First-principles data

Ca (100) grown on Ni<sub>3</sub>S<sub>2</sub> (10-11) was studied in r²SCAN+rVV10, where its work of separation (WoS) equals 4.10 J/m^2, its minimum interfacial distance equals 2.64 Å and its contact potential equals -1.87 eV. Ag2CoSnS4 (space group I-42m) (-0.8% biaxial strain in the (100) plane) was studied in PBEsol, where its magnetic moment equals 0.00 μ_B/atom. Within r²SCAN+rVV10, Ba<sub>2</sub>YTaS<sub>6</sub> (space group Fm-3m, no. 225) is found to have a density of states effective mass for electrons of 2.5 m0, a 300 K effective density of conduction-band states N<sub>C</sub> of 9.8e+19 cm^-3, an energy separation to the next conduction band of 0.00 eV, an effective mass of holes of 0.96 m0, a hole density-of-states effective mass of 2.8 m0 and a hole effective density of states (Nv) at 300 K of 1.2e+20 cm^-3. Within r²SCAN+rVV10, 1L-WSe<sub>2</sub> contacted by Cr (110) is found to have a work of separation without relaxation of 1.439 J/m^2, an interlayer distance of 2.351 Å, a contact work function of 4.863 eV and a vacuum level shift on adding the 2D layer of -0.692 eV. Ba<sub>3</sub>Y<sub>2</sub>O<sub>5</sub>Br<sub>2</sub> (space group I4/mmm, no. 139) was studied in HSE06, where its theoretical min. direct gap equals 5.23 eV and its theoretical E<sub>gap</sub> with SO coupling equals 5.16 eV. Sc5ZrSb6 (space group C2/m) was studied in r²SCAN+rVV10, where its average Bader charge of Sc equals 1.57 e, its average Bader charge of Zr equals 1.59 e and its average Bader charge of Sb equals -1.57 e. La6As2P3Te (space group C2/m) was studied in r²SCAN+rVV10, where its bare conduction-electron plasma energy E<sub>p</sub> equals 2.78 eV, its minimum unscreened ħω_p over polarizations equals 2.63 eV, its lowest bulk plasmon energy equals 0.84 eV, its optical transparency window width ΔE above the plasmon equals 0.36 eV, its solar absorptance α<sub>s</sub> (opaque) equals 67 % and its T<sub>vis</sub> of a 10 nm film equals 48 %. HgIn<sub>4</sub>Sb<sub>4</sub>Se (space group R3m, no. 160) was studied in PET-OMat-S (machine-learned potential), where its lowest optical phonon frequency at Γ (imaginary shown as negative) equals 16.39 cm⁻¹. Ra<sub>2</sub>SrF<sub>6</sub> (space group Immm, no. 71) was studied in r²SCAN, where its d<sub>NN</sub>(Sr–F) equals 2.53 Å and its d<sub>NN</sub>(Ra–F) equals 2.73 Å. Within r²SCAN, Hf4InAlC2 (space group P-6m2) is found to have a density of states at the Fermi energy including spin-orbit interaction of 0.25 per eV per atom. HfFeIn<sub>5</sub> (space group P4/mmm, no. 123) was studied in r²SCAN, where its logarithmic derivative of the magnetic moment with respect to volume equals 1.08 and its B equals 79.3 GPa. BaSrAu<sub>2</sub>Sb<sub>2</sub> (space group P-3m1, no. 164) was studied in r²SCAN+rVV10, where its interband part of Im ε(ω) at a photon energy of 0.5 eV equals 12, its interband part of Im ε(ω) at a photon energy of 0.75 eV equals 10, its interband part of Im ε(ω) at a photon energy of 1 eV equals 7.2, its interband part of Im ε(ω) at a photon energy of 1.25 eV equals 6.2, its interband part of Im ε(ω) at a photon energy of 1.5 eV equals 9.2 and its interband part of Im ε(ω) at a photon energy of 2 eV equals 18.